Calculated properties

Formula & Symmetry & Method & Result \\
\hline
β-LiAl & #227 & PBE & cell volume V 258.2 Å³; number of formula units Z 8; volume per atom 16.14 Å³ \\
Sc₅Ni₂Sb & #140 & r2SCAN & cell volume V 634.2 Å³; number of formula units Z 4 \\
SiGe & #194 & GFN1-xTB (tight binding) & cell volume V 74.33 Å³; number of formula units Z 2 \\
In₃SnO₆ & #148 & HSE06 & cell volume V (hexagonal axes, 60 atoms) 807.0 Å³ \\
Ni3SiBi2 & P63/mmc & r2SCAN & cell volume V (12 atoms) 218.3 Å³; volume per atom 18.19 Å³ \\
Lu₂O₃ & #167 & PBEsol & cell volume V (hexagonal axes, Z = 6) 402.7 Å³ \\
RbCuAl(PO₄)₂ & #14 & r2SCAN & cell volume V (52 atoms) 659.4 Å³ \\
Al₄P₂I₃Br₃ & #82 & PBE0 & cell volume V 2970 Å³; number of formula units Z 8; volume per atom 30.94 Å³ \\
K₃SmAs₂S₈ & #15 & LDA & cell volume V (Z = 4) 1417 Å³ \\
rutile SnO2 & P42/mnm & MACE-MPA-0 (machine-learned potential) & cell volume V (6 atoms) 75.20 Å³ \\
VMnRhGa & #119 & r2SCAN & cell volume V 109.8 Å³; number of atoms in the cell 8 \\
BaSiN₂ & #122 & PBEsol+U & cell volume V (Z = 4) 227.6 Å³ \\
LaB₆ & #221 & PBEsol & cell volume V (7 atoms) 70.44 Å³ \\
BiP₃ & #146 & r2SCAN & cell volume V (hexagonal axes) 293.0 Å³; number of atoms in the cell 12 \\
Cs₃TlHg₂Br₈ & #164 & r²SCAN+rVV10 & cell volume V 563.5 Å³; number of atoms in the cell 14; volume per atom 40.25 Å³ \\
GaBNAs & #187 & LDA & cell volume V 61.36 Å³; number of atoms in the cell 4 \\
V2Rh3Pt & Cmmm & r2SCAN & cell volume V 164.8 Å³; number of atoms in the cell 12 \\
AuCuAgIn4 & P1 & MACE-MPA-0 (machine-learned potential) & cell volume V (Z = 1) 155.2 Å³ \\
Al₂NP & #46 & r2SCAN & cell volume V (Z = 8) 479.4 Å³ \\
CaB₆ & #221 & PBE & cell volume V (Z = 1) 71.34 Å³ \\
ZnCN₂ & #166 & r2SCAN & cell volume V (hexagonal axes) 127.5 Å³; number of atoms in the cell 12 \\
Cs2RuBr2Cl4 & I4/mmm & r2SCAN & cell volume V 572.5 Å³; number of atoms in the cell 18; volume per atom 31.81 Å³ \\
GaAl₂Te₃ & #12 & r²SCAN+D4 & cell volume V 757.9 Å³; number of formula units Z 4; volume per atom 31.58 Å³ \\
TlTaN2 & I-42d & r²SCAN+rVV10 & cell volume V 297.4 Å³; number of formula units Z 4 \\
Sn4Se5S3 & Pm & rVV10 & cell volume V 311.0 Å³; number of atoms in the cell 12 \\
TiSiC₂ & #156 & SevenNet-0 (machine-learned potential) & cell volume V 93.61 Å³; number of atoms in the cell 8 \\
SrNi₁₀P₆ & #62 & r2SCAN & cell volume V (68 atoms) 882.6 Å³ \\
ordered Mg₀.₂₅Zn₀.₇₅S₀.₇₅Se₀.₂₅ & #8 & vdW-DF-C09 & cell volume V 334.8 Å³; number of atoms in the cell 16 \\
Hg₂TeF₅ & #5 & r²SCAN+rVV10 & cell volume V 925.0 Å³; number of formula units Z 6; volume per atom 19.27 Å³ \\
Ni & - & PBE & cell volume V (4 atoms) 43.54 Å³ \\
ordered Hf₀.₅Ti₀.₅O₂ & #12 & PBE & cell volume V (24 atoms) 312.5 Å³ \\
B1 PbTe & - & PET-OMat-S (machine-learned potential) & cell volume V 283.9 Å³; number of formula units Z 4 \\